DFT results

- Ge(SO₃)₂ [P2₁/c, monoclinic], C on the O site, on the 4e position, fractional coordinates 0.28, 0.17, 0.97: DFT-HSE06 charge-state transition level (+/0) referenced to the VBM 2.58 eV, charge-state transition level (+/0) under the CBM 2.49 eV, charge-state transition level (0/−) referenced to the VBM 4.06 eV, charge-state transition level (0/−) under the CBM 1.01 eV, charge-state transition level (−/2−) referenced to the VBM 4.51 eV, charge-state transition level (−/2−) under the CBM 0.56 eV
- C₁₂H₁₆CaK₂N₁₂O₁₆ [C2/m, monoclinic], F on the O site, 4i site at (0.11, 0, 0.33): r2SCAN+rVV10 with HSE06 band edges charge-state transition level (+/−) referenced to the VBM 4.10 eV, charge-state transition level (+/−) under the CBM 2.10 eV
- ordered Mg₀.₅Zn₀.₅Te₀.₅Se₀.₅ [R3m, rhombohedral], Li on the Mg site: DFT-HSE06 charge-state transition level (0/−) referenced to the VBM 0.11 eV, charge-state transition level (0/−) under the CBM 2.43 eV
- Cs₂Ac₂ZrSe₆ [C2/m, monoclinic], Zr on the Ac site: r2SCAN+rVV10 with HSE06 band edges (remark: further charges may be stable) charge-state transition level (+/0) referenced to the VBM 2.20 eV, charge-state transition level (+/0) under the CBM 0.48 eV
- TmAgSe₂ [P2₁2₁2₁, orthorhombic], N on the Se site, Wyckoff position 4a (0.23, 0.98, 0.53): DFT-HSE06 (remark: 4f levels left out) charge-state transition level (0/−) referenced to the VBM 0.03 eV, charge-state transition level (0/−) under the CBM 2.02 eV
- baddeleyite-type HfO₂, complex formed by N on the O site and N on the O site: DFT-HSE06 charge-state transition level (+/2−) referenced to the VBM 2.61 eV, charge-state transition level (+/2−) under the CBM 3.07 eV
- ordered Mg₀.₅Hg₀.₅Se [P-4m2, tetragonal], Mg vacancy: r2SCAN+rVV10 with HSE06 band edges (remark: further charges may be stable) charge-state transition level (2+/0) referenced to the VBM 0.46 eV, charge-state transition level (2+/0) under the CBM 1.05 eV, charge-state transition level (0/−) referenced to the VBM 0.71 eV, charge-state transition level (0/−) under the CBM 0.80 eV, charge-state transition level (−/2−) referenced to the VBM 0.81 eV, charge-state transition level (−/2−) under the CBM 0.70 eV
- HgBeSe₂ [I-42d, tetragonal], Be self-interstitial: DFT-HSE06 (remark: further charges may be stable) charge-state transition level (2+/+) referenced to the VBM 1.82 eV, charge-state transition level (2+/+) under the CBM 0.04 eV, charge-state transition level (+/0) referenced to the VBM 1.86 eV, charge-state transition level (+/0) under the CBM 0.00 eV
- Y₃CuGeS₇ [P6₃, hexagonal], Y vacancy: r2SCAN with HSE06 band edges charge-state transition level (2−/3−) referenced to the VBM 1.35 eV, charge-state transition level (2−/3−) under the CBM 1.51 eV
- SrIn₂S₄ [Fddd, orthorhombic], Mg on the In site, Wyckoff position 32h (0.09, 0, 0.95): r2SCAN+rVV10 with HSE06 band edges (remark: further charges may be stable) charge-state transition level (0/−) referenced to the VBM 0.75 eV, charge-state transition level (0/−) under the CBM 2.47 eV
- InGaZnO₄ [P2/m, monoclinic], complex formed by Si on the Ga site and Sn on the Ga site, alloy with ordered site occupancy: DFT-HSE06 (remark: at or just beyond a band edge in HSE06) charge-state transition level (2+/0) referenced to the VBM 3.03 eV, charge-state transition level (2+/0) under the CBM -0.05 eV
- tetragonal YOF, N on the O site: DFT-HSE06 charge-state transition level (3+/2+) referenced to the VBM 1.33 eV, charge-state transition level (3+/2+) under the CBM 5.31 eV, charge-state transition level (0/−) referenced to the VBM 2.25 eV, charge-state transition level (0/−) under the CBM 4.38 eV
- ordered AlSb₀.₅As₀.₅ [I-42d, tetragonal], Sb on the Al site: r2SCAN+rVV10 with HSE06 band edges charge-state transition level (2+/+) referenced to the VBM 0.55 eV, charge-state transition level (2+/+) under the CBM 1.28 eV, charge-state transition level (+/0) referenced to the VBM 0.97 eV, charge-state transition level (+/0) under the CBM 0.86 eV, charge-state transition level (0/−) referenced to the VBM 1.80 eV, charge-state transition level (0/−) under the CBM 0.03 eV
- BaGeOF₄ [Pbcm, orthorhombic], Sb on the Ge site: r2SCAN with HSE06 band edges charge-state transition level (+/−) referenced to the VBM 3.98 eV, charge-state transition level (+/−) under the CBM 2.30 eV
- Ca₃N₂ [R-3c, rhombohedral], S on the N site: r2SCAN with HSE06 band edges (remark: further charges may be stable) charge-state transition level (+/0) referenced to the VBM 1.70 eV, charge-state transition level (+/0) under the CBM 0.02 eV
- HgCd₂Se₃ [Cc, monoclinic], N on the Se site, Wyckoff position 4a (0.37, 0.25, 0.63): DFT-HSE06 (remark: further charges may be stable) charge-state transition level (2+/−) referenced to the VBM 0.11 eV, charge-state transition level (2+/−) under the CBM 0.82 eV
- ZnBe2S3 [Fdd2], S on Zn's site: DFT-HSE06 (remark: further charges may be stable) charge-state transition level (2+/+) referenced to the VBM 0.20 eV, charge-state transition level (2+/+) under the CBM 3.90 eV, charge-state transition level (+/0) referenced to the VBM 0.83 eV, charge-state transition level (+/0) under the CBM 3.27 eV, charge-state transition level (0/2−) referenced to the VBM 2.26 eV, charge-state transition level (0/2−) under the CBM 1.84 eV
- Ga4TiO8 [C2/m], Nb on Ti's site: DD-RSH-CAM (remark: further charges may be stable) charge-state transition level (+/0) referenced to the VBM 4.34 eV, charge-state transition level (+/0) under the CBM 1.52 eV, charge-state transition level (0/−) referenced to the VBM 5.49 eV, charge-state transition level (0/−) under the CBM 0.36 eV
- Na2PtSe2 [Cmc21], N on Se's site, site 4a at 0 0.05 0.26: r2SCAN with HSE06 band edges charge-state transition level (+/0) referenced to the VBM 0.17 eV, charge-state transition level (+/0) under the CBM 1.66 eV, charge-state transition level (0/−) referenced to the VBM 1.46 eV, charge-state transition level (0/−) under the CBM 0.37 eV
- ordered Hf₀.₅Zr₀.₅O₂ [Pc, monoclinic], complex formed by Mg on the Hf site and Y on the Zr site, alloy with ordered site occupancy: DFT-HSE06 charge-state transition level (−/3−) referenced to the VBM 1.34 eV, charge-state transition level (−/3−) under the CBM 4.24 eV
- MgCN₂ [P6₃/mmc, hexagonal], S on the N site: r2SCAN with HSE06 band edges charge-state transition level (2−/3−) referenced to the VBM 4.92 eV, charge-state transition level (2−/3−) under the CBM 0.05 eV
- epsilon-Bi₂O₃, C on the O site, on the 8e position, fractional coordinates 0.13, 0.06, 0.83: r2SCAN with HSE06 band edges (remark: further charges may be stable) charge-state transition level (4+/2−) referenced to the VBM 2.39 eV, charge-state transition level (4+/2−) under the CBM 0.88 eV
- α-TeO2 [P41212], Sn on Te's site: DFT-HSE06 (remark: further charges may be stable) charge-state transition level (0/−) referenced to the VBM 2.38 eV, charge-state transition level (0/−) under the CBM 1.78 eV, charge-state transition level (−/2−) referenced to the VBM 2.41 eV, charge-state transition level (−/2−) under the CBM 1.75 eV
- CaAg₂O₄ [I4₁/a, tetragonal], Nd on the Ca site: DD-RSH-CAM (remark: further charges may be stable; 4f levels left out) charge-state transition level (+/0) referenced to the VBM 2.54 eV, charge-state transition level (+/0) under the CBM 0.43 eV